Simulation summary

At the hybrid DFT (HSE06) level, ScMn₂ Laves phase shows a cell volume (12 atoms) of 232.0 Å³. According to r2SCAN+rVV10, FeAg₂Cu (P4/mmm, #123) has a cell volume of 57.93 Å³, a number of atoms in the cell of 4 and a volume per atom of 14.48 Å³. At the DFT (r2SCAN) level, PrY₄PtAu₄Ga₃₀ (P4/m, #83) shows a cell volume of 762.4 Å³, a number of atoms in the cell of 40 and a volume per atom of 19.06 Å³. At the DFT-LDA level, LiAlSi2O6 (C2/c) shows a cell volume of 380.0 Å³ and a number of formula units Z of 4. At the r2SCAN+U level, La₂CdCoO₆ (R3̄, #148) shows a cell volume (hexagonal axes) of 381.3 Å³ and a number of formula units Z of 3. At the r2SCAN+rVV10 level, BaNbO₂(OH)₃ (P1, #1) shows a cell volume of 108.4 Å³ and a number of atoms in the cell of 10. According to DFT (PBEsol), Sn₂GeSi₅ (Imm2, #44) has a cell volume of 758.6 Å³, a number of formula units Z of 4 and a volume per atom of 23.70 Å³. At the PET-OMat-S (machine-learned potential) level, zinc-blende SiGe shows a cell volume of 175.6 Å³, a number of formula units Z of 4 and a volume per atom of 21.95 Å³. According to r2SCAN+rVV10, LiBa₂Th₂ONF₈ (I4̄m2, #119) has a cell volume of 424.8 Å³ and a number of formula units Z of 2. At the GAM level, Ba₂Ag₄Sn₃As (P4̄m2, #115) shows a cell volume of 289.5 Å³ and a number of formula units Z of 1. At the DFT (r2SCAN) level, Rb₂Te (Pbcm, #57) shows a cell volume of 605.2 Å³ and a number of formula units Z of 4. At the DFT (r2SCAN) level, Sc5Si2S2 (Cmce) shows a cell volume (36 atoms) of 652.3 Å³.